| Compound | Space group | Case | Theory | Remark | Result |
|---|---|---|---|---|---|
| pyrochlore Eu2Ti2O7 | - | - | DFT-r2SCAN | - | bulk modulus 191 GPa |
| Mg3ZnSe4 | P-43m | - | DFT-PBEsol | - | volume 25.2 Å^3/atom |
| BiSn4Se5 | I4 | - | r2SCAN+rVV10 | - | mean ε2 over 800–2500 nm (interband only, no Drude term) 22 |
| LaRh3Al2 | P6/mmm | - | PET-OMat-S (machine-learned potential) | - | volume 17.7 Å^3/atom |
| Al0.375Ga0.625N/GaN grown on ZnO(0001) | - | - | HSE06+SOC | - | conduction band lineup (GaN measured from Al0.375Ga0.625N) -0.419 eV; theoretical E_g(Al0.375Ga0.625N) 3.634 eV; theoretical E_g(GaN) 3.036 eV |
| Pd3Se | Cmcm | (001) surface plane, top layer Pd2Se, then Pd and, on the other side, top layer Pd, then Pd2Se | DFT-r2SCAN | - | averaged surface energy E_surf 0.88 J/m²; tensile surface stress averaged over both faces and all in-plane directions 1.0 N/m |
| Ba2Mg3In5 | P-4m2 | - | DFT-r2SCAN | - | C11 71.4 GPa; C12 13.1 GPa; C13 26.7 GPa; C33 66.6 GPa; C44 30.1 GPa; C66 23.7 GPa |
| W2IrRh | Cmmm | - | DFT-PBEsol | - | volume 14.6 Å^3/atom |
| PdSiTe3 | C2/m | - | r2SCAN+rVV10 | without LO-TO splitting | maximum zone-center phonon frequency (no LO-TO splitting) 388 1/cm |
| MnTi4(PO4)6 | R-3 | T = 300 K | r2SCAN+U | - | phonon frequency at 50% of cumulative κ_lat (grain size 100 nm) 96 1/cm; phonon frequency at 90% of cumulative κ_lat (grain size 100 nm) 354 1/cm |
| Ni2CuIn | Pmmn | - | DFT-r2SCAN | - | average atomic basin volume of nickel from Bader analysis 12.3 Å3; average atomic basin volume of copper from Bader analysis 12.1 Å3; average atomic basin volume of indium from Bader analysis 14.9 Å3 |
| Al2SeS | P21/m | - | DFT-r2SCAN | - | hole effective mass (harmonic mean over directions) 0.629 m_0 |